DFT results

At the r2SCAN level, ReCu63 [#225] shows a unit-cell volume of 2949 Å³ and a number of formula units Z of 4. At the r2SCAN level, La6RuPt [P21/m] shows a unit-cell volume (Z = 2) of 509.4 Å³. According to LDA, ordered SnPbSe1.5Te0.5 [#123] has a unit-cell volume (8 atoms) of 222.1 Å³. According to MACE-MPA-0 (machine-learned potential), ScInN2 [P3m1] has a unit-cell volume of 120.9 Å³, a number of atoms in the cell of 8 and a volume per atom of 15.11 Å³. At the HSE06 level, Cs2Te3 [#36] shows a unit-cell volume (Z = 4) of 950.6 Å³. At the r2SCAN level, TiRuAl4 [#38] shows a unit-cell volume of 178.2 Å³ and a number of atoms in the cell of 12. At the PBEsol level, FrCsMn2Br6 [#187] (remark: not the ground state) shows a unit-cell volume (10 atoms) of 318.4 Å³ and a volume per atom of 31.84 Å³. At the PBEsol level, ZrTaNb2Ge2 [P4mm] shows a unit-cell volume (6 atoms) of 104.4 Å³ and a volume per atom of 17.40 Å³. At the PET-MAD-S 1.6 (machine-learned potential) level, BaSrH4 [#123] shows a unit-cell volume of 111.6 Å³, a number of formula units Z of 1 and a volume per atom of 18.61 Å³. At the HSE06 level, Cs2TeCl4Br2 [#139] shows a unit-cell volume (Z = 2) of 651.0 Å³ and a volume per atom of 36.17 Å³. At the r2SCAN level, Ga2HfTe4 [#166] shows a unit-cell volume (hexagonal axes, Z = 3) of 673.0 Å³. According to HSE06, InAlAs2 [#160] has a unit-cell volume (hexagonal axes) of 306.8 Å³ and a number of formula units Z of 3. At the PBEsol level, ordered Sn0.4Si0.6 [#8] shows a unit-cell volume of 506.2 Å³ and a number of atoms in the cell of 20. According to PBEsol, nickel carbide (Ni3C) [#167] has a unit-cell volume (hexagonal axes, 24 atoms) of 227.5 Å³. At the PBE level, BaEuO2 [#227] shows a unit-cell volume of 1189 Å³, a number of atoms in the cell of 64 and a volume per atom of 18.58 Å³. At the r2SCAN level, MnFe2Pt5 [#65] shows a unit-cell volume (Z = 2) of 232.0 Å³. At the rSCAN level, ordered Na0.5Li0.5TaO3 [#65] shows a unit-cell volume (20 atoms) of 231.9 Å³. At the SCAN+rVV10 level, Mg2SnGeAs4 [I-4] shows a unit-cell volume (16 atoms) of 414.8 Å³. At the TPSSh level, Mg2Hg2STe3 [P3m1] shows a unit-cell volume of 259.5 Å³ and a number of formula units Z of 1. According to MACE-MPA-0 (machine-learned potential), CoRu2 [P-3m1] has a unit-cell volume of 39.42 Å³ and a number of atoms in the cell of 3. At the r2SCAN level, HfGeSi4N8 [#6] shows a unit-cell volume (14 atoms) of 163.8 Å³. At the r2SCAN+SOC level, WMoAgAl9 [#149] shows a unit-cell volume (12 atoms) of 184.2 Å³ and a volume per atom of 15.35 Å³. According to r2SCAN+U, NiMnF6 [#148] has a unit-cell volume (hexagonal axes) of 275.3 Å³ and a number of atoms in the cell of 24. According to PBE, Ga3Ge2 [#127] has a unit-cell volume (10 atoms) of 201.5 Å³ and a volume per atom of 20.15 Å³. According to PET-OMAD-S (machine-learned potential), TaWMo2 [#225] has a unit-cell volume of 254.0 Å³ and a number of formula units Z of 4. At the PBE level, alpha-cristobalite silicon dioxide [#92] shows a unit-cell volume of 183.4 Å³ and a number of formula units Z of 4. According to PET-MAD-S 1.6 (machine-learned potential), AgF2H [#194] has a unit-cell volume of 110.7 Å³ and a number of formula units Z of 2. At the PBEsol level, CsRb2MgBr5 [#71] shows a unit-cell volume (Z = 2) of 648.9 Å³. According to r2SCAN+U, Ni3OF5 [#38] has a unit-cell volume of 396.7 Å³ and a number of atoms in the cell of 36. At the BLYP level, TiNiSb [F-43m] shows a unit-cell volume of 221.3 Å³, a number of atoms in the cell of 12 and a volume per atom of 18.44 Å³. At the LDA level, MgLiTe2 [#38] shows a unit-cell volume (8 atoms) of 208.9 Å³ and a volume per atom of 26.11 Å³. At the SevenNet-0 (machine-learned potential) level, Ca2AgCuAs2 [P-6m2] shows a unit-cell volume of 129.1 Å³, a number of formula units Z of 1 and a volume per atom of 21.52 Å³.